Simulation summary

Within GGA-PBEsol, rhombohedral AgRhS2 in R-3m is found to have a conventional cell volume (hexagonal axes, Z = 3) of 225.8 Å³ and a volume per atom of 18.82 Å³.

Within r²SCAN+U, Ba2AlUO6 in Fm-3m is found to have a unit cell volume (Z = 4) of 558.4 Å³ and a volume per atom of 13.96 Å³.

hexagonal Al12BaO19 in P6_3mc was studied in r²SCAN, where its unit-cell volume (64 atoms) equals 599.7 Å³ and its volume per atom equals 9.370 Å³.

Within r²SCAN, tetragonal AgP2Pd7 in I4/mmm is found to have a cell volume V of 306.0 Å³ and a number of atoms in the cell of 20.